MgAs2O6 (space group P4_2/mnm, #136) / GGA-PBEsol / volume of the unit cell 171.9 Å³ / number of formula units Z 2
Al3W (space group I4/mmm, #139) / SevenNet-0 (machine-learned potential) / volume of the unit cell (Z = 2) 120.3 Å³
CuPt-ordered In2SbAs (space group R3m) / r²SCAN / volume of the unit cell (hexagonal axes, 12 atoms) 381.9 Å³
Nb2TiSi2 (space group P4/mbm, #127) / r²SCAN / cell volume (10 atoms) 155.3 Å³
MoBiN3 (space group Pmc2_1, #26) / PET-OMat-S+D3(BJ) (machine-learned potential) / unit cell volume 138.6 Å³ / number of atoms in the cell 10
HfGe4Bi5 (space group P4/mmm, #123) / r²SCAN+rVV10 / cell volume V (10 atoms) 273.9 Å³ / volume per atom 27.39 Å³
Cu2Rh (space group Fd-3m, #227) / r²SCAN / unit cell volume (24 atoms) 294.6 Å³
CaRhSe3 (space group Cmcm) / GGA-PBEsol / volume of the unit cell (20 atoms) 403.2 Å³
PtRhScMg (space group P4_2/mmc, #131) / MACE-MPA-0 (machine-learned potential) / volume of the unit cell 129.4 Å³ / number of formula units Z 2
In4Ga3Sb3As4 (space group R3m) / PET-OMat-S (machine-learned potential) / unit cell volume (hexagonal axes, Z = 3) 1258 Å³
Ge2BiSbTe5 (space group R3m, #160) / r²SCAN+rVV10 / unit cell volume (hexagonal axes) 839.3 Å³ / number of atoms in the cell 27
Ba2CuSe3 (space group Pnma) / r²SCAN / unit-cell volume 702.2 Å³ / number of atoms in the cell 24
NO2 (space group Pnma, #62) / rev-vdW-DF2 / unit-cell volume (Z = 8) 310.8 Å³
AuCrS2 (space group R-3m) / r²SCAN+rVV10 / cell volume V (hexagonal axes) 227.4 Å³ / number of formula units Z 3
Zn3CuSe4 (space group P-43m) / r²SCAN / cell volume (Z = 1) 176.0 Å³
cubic ZnTe / r²SCAN+D3 / conventional cell volume 224.6 Å³ / number of atoms in the cell 8 / volume per atom 28.07 Å³
Mo2InCsO8 (space group P-3m1, #164) / PET-OMat-S (machine-learned potential) / volume of the conventional unit cell (Z = 1) 257.5 Å³
rock salt AgF (space group Fm-3m, #225) / PET-MAD-S 1.6 (machine-learned potential) / unit-cell volume (Z = 4) 119.4 Å³
CuNi9V2 (space group P4/mmm, #123) / r²SCAN / conventional cell volume 129.4 Å³ / number of formula units Z 1 / volume per atom 10.78 Å³
Ca2NdIn (space group Fm-3m) / MACE-MPA-0 (machine-learned potential) / volume of the conventional unit cell 499.5 Å³ / number of formula units Z 4
InAlAg2O4 (space group P2/m, #10) / optB86b-vdW / conventional cell volume 103.5 Å³ / number of formula units Z 1 / volume per atom 12.94 Å³
Ga7Pt4Tb3 (space group C2/m, #12) / r²SCAN / unit cell volume 510.2 Å³ / number of formula units Z 2 / volume per atom 18.22 Å³
TiZrSiGe (space group Pmmm, #47) / GGA-PBEsol / unit cell volume 65.93 Å³ / number of formula units Z 1
AlGa2BAs4 (space group R3m, #160) / GGA-PBEsol / unit-cell volume (hexagonal axes) 489.5 Å³ / number of formula units Z 3
Ga2SeS (space group Pmn21) / GGA-PBE / volume of the unit cell 203.5 Å³ / number of atoms in the cell 8
Na2TiF6 (space group P-62m) / PET-MAD-S 1.6 (machine-learned potential) / volume of the conventional unit cell (9 atoms) 92.15 Å³ / volume per atom 10.24 Å³
BaMgCuAs2 (space group I-4m2) / r²SCAN / unit cell volume 230.6 Å³ / number of atoms in the cell 10 / volume per atom 23.06 Å³
PbRbCl3 (space group R-3, #148) / r²SCAN+rVV10 / conventional cell volume (hexagonal axes) 1060 Å³ / number of formula units Z 6
AgTiZr (space group I4mm, #107) / r²SCAN / cell volume 114.9 Å³ / number of formula units Z 2 / volume per atom 19.15 Å³
Au3NiMn2 (space group Cmmm, #65) / PET-OMat-S (machine-learned potential) / volume of the conventional unit cell (12 atoms) 187.6 Å³
Ru4GeV (space group P-6, #174) / GGA-PBE / unit cell volume 263.0 Å³ / number of atoms in the cell 18
Zn3HgMg2O6 (space group P3m1, #156) / SevenNet-l3i5 (machine-learned potential) / conventional cell volume 158.7 Å³ / number of formula units Z 1